{"compound": "LuAlGeO5", "space_group": "Pbam", "method": "r²SCAN, averaged at 300 K", "average effective mass of holes [m_e]": 6.65}
{"compound": "BaAl2Te4", "space_group": "I422", "method": "r²SCAN+rVV10, averaged at 300 K", "average effective mass of holes [m_e]": 0.70}
{"compound": "BaSn2SeI4", "space_group": "I4/mcm", "method": "r²SCAN+rVV10, averaged at 300 K", "average effective mass of holes [m_e]": 0.46}
{"compound": "germanium selenide", "space_group": "Pnma", "method": "r²SCAN+D4, averaged at 300 K", "average effective mass of holes [m_e]": 0.87}
{"compound": "AgZn2InTe4", "space_group": "I-42m", "method": "r²SCAN+rVV10, averaged at 300 K", "average effective mass of holes [m_e]": 0.48}
{"compound": "Ga8P6Se2S", "space_group": "C2221", "method": "a calculation of effective masses (r²SCAN on HSE06's structure, without spin-orbit coupling)", "average effective mass of holes [m_e]": 0.79, "mh* along the lightest direction [m_e]": 0.73, "effective hole mass mh* along the direction of largest mass [m_e]": 0.90, "hole density-of-states effective mass [m_e]": 1.64, "splitting between the top two valence bands at the VBM [eV]": 0.01, "minimum splitting between the top two valence bands near the VBM [eV]": 0.00}
{"compound": "Cu4SI2", "space_group": "P21", "method": "r²SCAN+D4, averaged at 300 K", "average effective mass of holes [m_e]": 1.35}
{"compound": "CdGeTeO6", "space_group": "P312", "method": "a calculation of effective masses (r²SCAN on HSE06's structure, without spin-orbit coupling)", "average effective mass of holes [m_e]": 3.21, "electron density-of-states effective mass [m_e]": 0.29, "minimum directional electron effective mass [m_e]": 0.28, "effective electron mass mn* in the direction of largest mass [m_e]": 0.34, "CB to CB+1 separation ΔE at the CBM k-point [eV]": 3.89, "hole density-of-states effective mass [m_e]": 4.59}
{"compound": "Zn2GaO2(BO3)", "space_group": "Pbam", "method": "r²SCAN, averaged at 300 K", "average effective mass of holes [m_e]": 1.64}
{"compound": "Ag2PdO2", "space_group": "Immm", "method": "a calculation of effective masses (r²SCAN on HSE06's structure, without spin-orbit coupling)", "average effective mass of holes [m_e]": 0.63, "electron density-of-states effective mass [m_e]": 0.57, "minimum directional electron effective mass [m_e]": 0.43, "effective electron mass mn* in the direction of largest mass [m_e]": 0.74, "CB to CB+1 separation ΔE at the CBM k-point [eV]": 2.09, "hole density-of-states effective mass [m_e]": 2.31}
{"compound": "Sr2ScTaO6", "space_group": "I4/m", "method": "a calculation of effective masses (r²SCAN on HSE06's structure, without spin-orbit coupling)", "average effective mass of holes [m_e]": 2.27, "electron density-of-states effective mass [m_e]": 1.93, "minimum directional electron effective mass [m_e]": 0.50, "effective electron mass mn* in the direction of largest mass [m_e]": 0.98, "CB to CB+1 separation ΔE at the CBM k-point [eV]": 0.00, "hole density-of-states effective mass [m_e]": 8.17}
{"compound": "tin(II) iodide", "space_group": "Pmmn", "method": "r²SCAN, averaged at 300 K", "average effective mass of holes [m_e]": 0.47}